Computed values

Q: What does r²SCAN give for AgInSiS₄ (space group I-4)?
A: The S c-axis RMS displacement at 298 K is 0.136 Å and the 298 K rms displacement ⟨u_⊥c²⟩^(1/2) of sulfur atoms is 0.120 Å.

Task: estimate the r²SCAN result for Mg12Pd5Ga2 (space group C2/m).
Answer: avg. Bader vol. (Mg) 8.1 Å^3, avg. Bader vol. (Pd) 36.9 Å^3 and avg. Bader vol. (Ga) 36.6 Å^3

Q: What does r2SCAN+rVV10 give for Dy₄Te₃S₄ (space group C2/m)?
A: The bulk modulus K is 59 GPa.

Task: estimate the r2SCAN+U result for Cs4CaNi3F12 (space group R-3m).
Answer: rigidity modulus 25.5 GPa, Young's modulus 65.8 GPa, Poisson's coefficient ν 0.29, mass density 4.82 g/cm³, K 51.6 GPa and universal anisotropy 0.05

Q: What does r²SCAN give for CaRhSn (space group P-62m)?
A: The total DOS at the Fermi energy calculated with SOC is 0.47 per eV per atom.

Q: What does r2SCAN+rVV10 give for ZrGeCl₆ (space group C2/m)?
A: The m*e (∥ layers) is 1.2 m0, the n-type DOS effective mass is 3.5 m0, the effective density of states in the conduction band at room temperature is 1.6e+20 per cm³, the energy of the next conduction band above the lowest one is 0.15 eV, the hole effective mass is 0.57 m0 and the in-plane hole effective mass is 0.40 m0.

Task: estimate the r²SCAN result for Mo₆AgC (space group P4/nmm).
Answer: mass density 9.85 g/cm³, formation energy with respect to competing phases 92 meV/atom, cohesive energy per atom 5.49 eV/atom and N(EF) 0.50 per eV per atom

Q: What does r²SCAN give for Sr₃Ga₄ (space group Cmcm)?
A: The orbital-resolved DOS at EF for Sr 4d (eV⁻¹ per Sr atom) is 0.51, the orbital-resolved DOS at EF for Ga 4s (eV⁻¹ per Ga atom) is 0.044 and the orbital-resolved DOS at EF for Ga 4p (eV⁻¹ per Ga atom) is 0.48.

Task: estimate the PBEsol result for TaWMo₂P₄ (space group P3m1).
Answer: lowest optical phonon frequency at Γ (imaginary shown as negative) 109.3 1/cm

Task: estimate the r²SCAN result for zinc metaarsenite (space group P4₂/mbc) (at 300 K).
Answer: lattice thermal conductivity κL of an individual 100 nm crystallite along the a axis 1.5 W m-1 K-1, single-grain lattice thermal conductivity κl (b axis, 100 nm grain) 1.5 W m-1 K-1 and lattice thermal conductivity κL of an individual 100 nm crystallite along the c axis 3.9 W m-1 K-1

Task: estimate the r²SCAN result for La₃Cu₂Sn₄ (space group C2/m) (+2% biaxial strain in the (100) plane, other dimensions held).
Answer: average nearest-neighbour interatomic distance 2.816 Å, d_min(La–first shell) 3.270 Å and longest La bond length in the first coordination shell 3.647 Å

Task: estimate the r2SCAN shifted to the HSE06 gap with spin–orbit coupling result for BaBiSe3 (space group C2/m).
Answer: n (E ∥ b, λ = 589 nm) 2.11, 589 nm index of refraction with vibration direction approximately normal to (100) 3.71 and n at 589 nm along the indicatrix axis 6° from the crystallographic c axis 4.01

Q: What does r2SCAN+rVV10 give for FrCmS₂ (space group R-3m)?
A: The energy above the ground-state hull is 0.0 meV/atom, the mass density is 7.22 g/cm³, the net magnetic moment is 0.00 μB per formula unit and the formation energy per atom including spin-orbit coupling is -1.998 eV/atom.

Q: What does PBEsol give for Ti₈Fe₂ZnCd (space group I4/mmm) (-0.75% uniaxial strain along [001])?
A: The mean atomic volume is 15 A^3/atom.

Task: estimate the r²SCAN result for CaSc2O4 (space group Pnma).
Answer: one-dimensional root-mean-square displacement of oxygen at 0 K 5.4 pm, one-dimensional root-mean-square displacement of oxygen at room temperature 7.2 pm, one-dimensional root-mean-square displacement of calcium at 0 K 4.6 pm, one-dimensional root-mean-square displacement of calcium at room temperature 7.5 pm, one-dimensional root-mean-square displacement of scandium at 0 K 3.9 pm and one-dimensional root-mean-square displacement of scandium at room temperature 6.2 pm

Q: What does r²SCAN give for W3P (space group I-42m)?
A: The single-crystal elastic constant C11 is 439 GPa, the single-crystal elastic constant C12 is 250 GPa, the single-crystal elastic constant C13 is 231 GPa, the single-crystal elastic constant C33 is 483 GPa, the single-crystal elastic constant C44 is 107 GPa and the single-crystal elastic constant C66 is 152 GPa.

Task: estimate the HSE06 result for LaYTa₂O₈ (space group Cm) (1 + 1 superlattice).
Answer: avg. distance from La to its 9 NNs 2.626 Å and avg. distance from Y to its 9 NNs 2.586 Å

Task: estimate the r²SCAN result for KLi₂RhF₆ (space group C2/c).
Answer: absolute value of the nuclear quadrupole coupling constant of lithium 0.046 MHz, max. NQR freq. (Li) 0.025 MHz, Vzz(Rh) -3.44 ×10²¹ V/m² and asymmetry parameter η of the Rh EFG tensor 0.10

Q: What does r²SCAN give for Rb₂AgYF₆ (space group P2₁/c)?
A: The distance between the nearest yttrium and fluorine atoms is 2.17 Å, the distance between the nearest silver and fluorine atoms is 2.43 Å and the distance between the nearest rubidium and fluorine atoms is 2.82 Å.

Task: estimate the r²SCAN result for ferroelastic tripotassium sodium diselenate.
Answer: B/G 1.63, longitudinal speed of sound 4.38 km/s, speed of sound (transverse waves) 2.55 km/s, average sound speed v_avg 2.83 km/s, Debye temperature TD 335 K and κL,min 0.84 W m-1 K-1

Q: What does r2SCAN+rVV10 give for LaCo (space group R-3m)?
A: The net magnetization is 1.0 μB per atom.

Q: What does r2SCAN+rVV10 give for Hg₃CdSe₄ (space group Pmn2₁)?
A: The single-crystal elastic constant C11 is 70.4 GPa, the single-crystal elastic constant C12 is 47.0 GPa, the single-crystal elastic constant C13 is 39.3 GPa, the single-crystal elastic constant C22 is 69.0 GPa, the single-crystal elastic constant C23 is 39.0 GPa and the single-crystal elastic constant C33 is 82.5 GPa.

Task: estimate the PBEsol result for LaYPS (space group R3m).
Answer: C13 66.49 GPa, C33 133.9 GPa, C44 74.97 GPa, directionally averaged bare plasma frequency 4.705 eV, in-plane Drude plasma frequency 4.628 eV and Drude ħω_p (c-axis component) 4.855 eV

Task: estimate the r2SCAN+rVV10 result for Cmc21 MoP2(010) on Pmc21 AlInN2(100) [wurtzite (11-20)] (remark: this method failed a lab check: work of separation).
Answer: work of separation per unit area 1.87 J/m2

Task: estimate the r2SCAN+rVV10 result for NaSnN (space group P6₃mc).
Answer: m* of holes parallel to the (001) plane 2.6 m0 and hole effective mass along the c axis 0.52 m0

Task: estimate the r²SCAN result for Sc4Pt3Ag (space group R-3m).
Answer: single-crystal elastic constant C11 194 GPa, single-crystal elastic constant C12 106 GPa, single-crystal elastic constant C13 101 GPa, single-crystal elastic constant C33 198 GPa, single-crystal elastic constant C44 26.4 GPa and single-crystal elastic constant C14 -6.1 GPa

Task: estimate the a test of r2SCAN+U+rVV10's magnetic order (no splitting calculated) result for Cu₂OF₂ (space group Fddd) (remark: not an altermagnet).
Answer: HSE06 mean altermagnetic band splitting 0.000 eV

Q: What does strained cells' levels (r2SCAN, without spin-orbit coupling) give for tin diselenide (space group Fd-3m) (temperature: 900, bands: hse06, carriers: holes, doping: 19)?
A: The hole deformation potential is 1.3 eV.

Task: estimate the r²SCAN result for VW₂Al₈ (space group C2/m).
Answer: net magnetization 0.1 μB per atom

Q: What does r2SCAN+U+rVV10 give for molybdenum pentafluoride (space group Pbcm)?
A: The Vzz(Mo) is 5.16 ×10²¹ V/m², the asymmetry parameter η of the Mo EFG tensor is 0.48, the absolute value of the nuclear quadrupole coupling constant of molybdenum is 2.75 MHz and the max. NQR freq. (Mo) is 0.791 MHz.

Q: What does HSE06 give for W₄Ag (space group I4/m)?
A: The calculated VBM–CBM gap is 0.0 eV.

Task: estimate the r²SCAN result for amorphous W51Y20Zr17Al12 (remark: a learned potential made the glass).
Answer: ρ (Kubo-Greenwood, 300 K) 182 uOhm cm